Computed values

When AgGe2SbTe4 (space group R-3m, #166) is calculated with r²SCAN, the bulk modulus is 47 GPa.
When SrPtTeO6 (space group P312) is calculated with SevenNet-l3i5 (machine-learned potential), the ΔHf is -1.41 eV per atom.
We ran r2SCAN+rVV10 with HSE06 band edges on Pnma MoO3(100) on R-3m NaInSe2(01-12) and found that its hole barrier from MoO3 into NaInSe2 is -3.07 eV and its electron barrier from NaInSe2 into MoO3 is -1.65 eV.
When Zn3Cd3S2Te4 (space group Cm, #8) ((001) plane strained biaxially by +1.5%) is calculated with r²SCAN, the minimum optical phonon frequency ω_min at the Γ point (imaginary modes negative) is 25.59 1/cm.
When electrons in the conduction band of AlLiK2P2 (space group Ibam, #72) is calculated with r2SCAN + spin-orbit coupling, the Seebeck coefficient S at T = 900 K and doping concentration 1e+18 cm⁻³ is -670 μV K⁻¹, the Seebeck coefficient S at T = 900 K and doping concentration 1e+19 cm⁻³ is -473 μV K⁻¹, the Seebeck coefficient S at T = 900 K and doping concentration 1e+20 cm⁻³ is -284 μV K⁻¹ and the Seebeck coefficient S at T = 900 K and doping concentration 1e+21 cm⁻³ is -136 μV K⁻¹.
We ran HSE06 + spin-orbit coupling on electrons in the conduction band of Zn2Na2Si2O7 (space group Ama2, #40) and found that its Seebeck coefficient S at T = 600 K and doping concentration 1e+18 cm⁻³ is -482 μV K⁻¹, its Seebeck coefficient S at T = 600 K and doping concentration 1e+19 cm⁻³ is -286 μV K⁻¹ and its Seebeck coefficient S at T = 600 K and doping concentration 1e+20 cm⁻³ is -117 μV K⁻¹.
When Co2SrGe2 (space group I4/mmm, #139) is calculated with r2SCAN+rVV10, the mean atomic volume is 17.3 Å^3/atom.
We ran r²SCAN on the (112) surface of VB (space group I41/amd) and found that its electron work function is 4.61 eV.
When InCrBr7 (space group P-1) is calculated with r2SCAN+U+rVV10, the crystallographic density Dx is 4.51 g/cm³ and the energy relative to competing phases is 11 meV per atom.
When Mg2Au2Al3 (space group C2/m) is calculated with r²SCAN, the spectral width of the indefinite-permittivity range is 0.00 eV and the mean imaginary dielectric constant ε₂ due to interband transitions at wavelengths of 800 to 2500 nm is 37.
When a (11-20)-oriented Al3AgTi2 surface (space group P3m1, #156) (t_film = 5.8 Å) is calculated with HSE12s, the electron work function is 3.83 eV.
When MnNaKSi4O10 (space group P-1, #2) is calculated with r2SCAN+U and HSE06, the wavenumber of the highest-lying longitudinal polar phonon is 1181 1/cm.